| Formula | Space group | Theory | Result |
|---|---|---|---|
| Pd₂ZrMg | Cmmm | r2SCAN meta-GGA | cell volume 279.1 Å³; number of atoms in the cell 16; volume per atom 17.44 Å³ |
| Ca2CuO3 | Immm | r2SCAN meta-GGA | cell volume 148.8 Å³; number of formula units Z 2; volume per atom 12.40 Å³ |
| AlGa₆Pd | C2/m | r2SCAN meta-GGA | unit cell volume (Z = 2) 281.3 Å³; volume per atom 17.58 Å³ |
| PdNb₂Ta₄Te | Cmcm | DFT (PBEsol) | cell volume V 604.5 Å³; number of formula units Z 4 |
| stannite InZn₂CuSe₄ | - | r2SCAN meta-GGA | unit-cell volume (16 atoms) 378.2 Å³ |
| Ba2CuHfSe5 | Cmc21 | r2SCAN+rVV10 | conventional cell volume 970.9 Å³; number of atoms in the cell 36 |
| trigonal Se | P3₁21 | PET-MAD-S 1.6+D3(BJ) (machine-learned potential) | unit cell volume 82.77 Å³; number of atoms in the cell 3 |
| Al₃Ga₂P₂As₃ | R3m | DFT (PBE) | cell volume (hexagonal axes) 674.4 Å³; number of formula units Z 3 |
| VTa₂TiC₂ | Pm | r2SCAN meta-GGA | unit-cell volume (Z = 1) 77.04 Å³; volume per atom 12.84 Å³ |
| walstromite (Ca₂BaSi₃O₉) | - | r2SCAN+rVV10 | unit cell volume (Z = 2) 393.3 Å³ |
| InMg₃Ni₂Rh₂ | Fmmm | MACE-MPA-0 (machine-learned potential) | unit cell volume (Z = 4) 484.9 Å³ |
| CoCl₃ | R3̄ | r2SCAN+rVV10 | conventional cell volume (hexagonal axes) 475.1 Å³; number of atoms in the cell 24 |
| Pb₂AgCu₃Te₆ | P1 | PET-MAD-S 1.6 (machine-learned potential) | cell volume (Z = 1) 373.6 Å³; volume per atom 31.14 Å³ |
| FePO₃ | R3m | AM05 | unit cell volume (hexagonal axes) 188.2 Å³; number of formula units Z 3 |
| InGa6Sb7 | R3m | r2SCAN meta-GGA | unit cell volume (hexagonal axes) 1248 Å³; number of atoms in the cell 42; volume per atom 29.73 Å³ |
| BiAuNaRb | Ama2 | r2SCAN+D3(BJ)-ATM | unit cell volume (16 atoms) 527.4 Å³ |